| Formula | Space group | Method | Result |
|---|---|---|---|
| RhTiZrHf | Imm2 | DFT (r2SCAN) | field gradient Vzz (Rh) 6.10 ×10²¹ V/m²; field gradient's asymmetry (Rh) 0.27 |
| Cu₆Pd₂Ni | C2/m | DFT (r2SCAN) | field gradient Vzz (Ni) -2.71 ×10²¹ V/m²; field gradient's asymmetry (Ni) 0.50; quadrupole coupling size (Ni) 10.6 MHz; highest NQR line (Ni) 5.51 MHz; field gradient Vzz (Pd) 2.00 ×10²¹ V/m²; field gradient's asymmetry (Pd) 0.83 |
| SnZn₃ | P-1 | DFT (r2SCAN) | field gradient Vzz (Sn) -10.4 ×10²¹ V/m²; field gradient's asymmetry (Sn) 0.43 |
| Rh₃Ni₃S₈ | R-3m | DFT (r2SCAN) | field gradient Vzz (Rh) -4.73 ×10²¹ V/m²; field gradient's asymmetry (Rh) 0.00 |
| Ta2NbTe4Se2 | P3m1 | r2SCAN+rVV10 | field gradient Vzz (Nb) -7.94 ×10²¹ V/m²; field gradient's asymmetry (Nb) 0.00; quadrupole coupling size (Nb) 61.4 MHz; highest NQR line (Nb) 10.2 MHz |
| Sn₂Y₂Sr₂O | I4/mmm | DFT (r2SCAN) | field gradient Vzz (Sr) 1.81 ×10²¹ V/m²; field gradient's asymmetry (Sr) 0.00; quadrupole coupling size (Sr) 13.4 MHz; highest NQR line (Sr) 2.23 MHz; field gradient Vzz (Y) -3.65 ×10²¹ V/m²; field gradient's asymmetry (Y) 0.17 |
| SrGeN₂ | P2₁/c | DFT (r2SCAN) | field gradient Vzz (Sr) -7.31 ×10²¹ V/m²; field gradient's asymmetry (Sr) 0.70; quadrupole coupling size (Sr) 53.9 MHz; highest NQR line (Sr) 8.62 MHz; field gradient Vzz (Ge) 5.45 ×10²¹ V/m²; field gradient's asymmetry (Ge) 0.53 |
| NaLiCeF6 | P-31c | DFT (r2SCAN) | field gradient Vzz (Na) 0.23 ×10²¹ V/m²; field gradient's asymmetry (Na) 0.00; quadrupole coupling size (Na) 0.568 MHz; highest NQR line (Na) 0.284 MHz; field gradient Vzz (Li) -0.045 ×10²¹ V/m²; field gradient's asymmetry (Li) 0.00 |
| YThPt6 | P4/mmm | DFT (r2SCAN) | field gradient Vzz (Y) -0.22 ×10²¹ V/m²; field gradient's asymmetry (Y) 0.00; field gradient's asymmetry (Th) 0.00 |
| Ag₂Pt₂Ca₅ | Cmce | DFT (r2SCAN) | field gradient Vzz (Ag) -1.03 ×10²¹ V/m² |
| chromium(III) oxide chloride (CrOCl) | Pmmn | r2SCAN+U+rVV10 | field gradient Vzz (Cr) -2.14 ×10²¹ V/m²; field gradient's asymmetry (Cr) 0.19; quadrupole coupling size (Cr) 7.76 MHz; highest NQR line (Cr) 3.90 MHz; field gradient Vzz (O) -2.14 ×10²¹ V/m²; field gradient's asymmetry (O) 0.47 |
| C30H32N4O2S2 | P-1 | r2SCAN+rVV10 | field gradient Vzz (O) 16.1 ×10²¹ V/m²; field gradient's asymmetry (O) 0.38; quadrupole coupling size (O) 9.94 MHz; highest NQR line (O) 2.91 MHz; field gradient Vzz (S) 20.3 ×10²¹ V/m²; field gradient's asymmetry (S) 0.82 |
| NiCeBa₂O₅ | Cmc2₁ | r2SCAN+U | field gradient Vzz (Ni) 8.26 ×10²¹ V/m²; field gradient's asymmetry (Ni) 0.48; quadrupole coupling size (Ni) 32.4 MHz; highest NQR line (Ni) 16.8 MHz |
| Al₂YGe | P4/mmm | DFT (r2SCAN) | field gradient Vzz (Y) 2.01 ×10²¹ V/m²; field gradient's asymmetry (Y) 0.00; field gradient Vzz (Al) -1.76 ×10²¹ V/m²; field gradient's asymmetry (Al) 0.76; quadrupole coupling size (Al) 6.25 MHz; highest NQR line (Al) 1.72 MHz |
| Ba2Zn3Sn5 | Ibam | DFT (r2SCAN) | field gradient Vzz (Ba) 1.89 ×10²¹ V/m²; field gradient's asymmetry (Ba) 0.27; quadrupole coupling size (Ba) 10.8 MHz; highest NQR line (Ba) 5.47 MHz |
| Fe₅WHf₂B₂ | P4/mbm | DFT (r2SCAN) | field gradient Vzz (Hf) -9.14 ×10²¹ V/m²; field gradient's asymmetry (Hf) 0.72; quadrupole coupling size (Hf) 745 MHz; highest NQR line (Hf) 151 MHz; field gradient Vzz (W) -5.85 ×10²¹ V/m²; field gradient's asymmetry (W) 0.00 |